Computed values

Within r²SCAN, Pb3Ba on amorphous ZrO2 (remark: a learned potential made the glass; this method failed a lab check: effective work function on HfO₂) is found to have an effective workfunction Φ_eff of 3.635 eV.
An interstitial H atom in Au(SeO3)Cl (P-1) (in equilibrium with the competing phases the host would decompose into) was studied in r2SCAN+rVV10 with HSE06 band edges, where its E_form (EF at midgap) equals 0.41 eV.
Within r2SCAN+rVV10, F-43m YPtSb (100) on top of Cmc2_1 Si2N2O (010) is found to have a work per unit area to separate the interface into two free surfaces of 1.89 J m-2, a shortest distance across the interface of 2.09 Å and an interface dipole potential step ΔV of -0.54 eV.
Within r2SCAN+rVV10 with HSE06 band edges, an interstitial H atom in PtTeSe4 (C2/m) (remark: further charges may be stable) is found to have a (−1/+1) level relative to the valence band maximum of 0.03 eV and a (−1/+1) level's depth below the conduction band minimum of 0.39 eV.
ZrTe2S6 (C2/m) was studied in r2SCAN+rVV10, where its V/N equals 24.5 A^3/atom.
La3IrGa3Ge2 (P-62m) was studied in r²SCAN, where its resistivity × MFP, worst axis equals 48.7 ×10⁻¹⁶ Ω m².
Within r2SCAN+U, Mg30CoMnO32 (P4/mmm) is found to have a net magnetic moment μ of 0.03 μB per atom.
Within r²SCAN, LaCoC2 (Amm2) is found to have a nearest-neighbour C–C distance of 1.37 Å, a first-neighbor distance r(Co–C) of 1.98 Å and a first-neighbor distance r(La–C) of 2.78 Å.
The (100) surface of Mn7GeN2 (Fm-3m) was studied in r²SCAN (remark: on the Mn3Ge side of (100), next to Mn), where its ΔE‡_diss from H2(g) (r²SCAN) equals 0.009 eV, its TS energy for H2 bond scission calculated with the r2SCAN meta-GGA equals 0.01 eV and its H2 dissociated-state energy with the fragments next to each other (r2SCAN meta-GGA) equals -0.75 eV.
CsK2IrH6 (Fm-3m) was studied in r2SCAN shifted to the HSE06 gap, where its direct optical absorption onset E_onset at 10 μm⁻¹ equals 5.16 eV, its α_dir(589 nm) equals 0.00 per μm and its ideal solar cell efficiency η (thickness L = 0.5 μm, direct absorption) equals 0.0 %.
Electrons in the conduction band of ThSiSe (I4/mmm) was studied in r2SCAN+SOC (remark: The undoped crystal's own electrons and holes change the coefficient by 10 μV/K or more up to 10²⁰ per cm³ at 300 K, up to 10²¹ at 600 K and up to 10²¹ at 900 K, and the second set's often at heavier doping and lower temperature too. Those values, of which some even have their sign reversed, hang on the overlap, and on giving electrons and holes the same relaxation time. r2SCAN can close a real gap. HSE06 gives these bands no gap), where its thermopower S with 1e+20 carriers/cm³ at 300 K equals 25 uV/K and its thermopower S with 1e+21 carriers/cm³ at 300 K equals -58 uV/K.
glassy AlSiLaOx (Al:Si:La = 37:34:29) was studied in r2SCAN+rVV10 (remark: a learned potential made the glass; this method failed its lab check; its conductivities tend to be low), where its thermal conductivity at 300 K from Allen-Feldman theory equals 0.772 W m⁻¹ K⁻¹ and its thermal diffusivity at 300 K equals 0.366 mm²/s.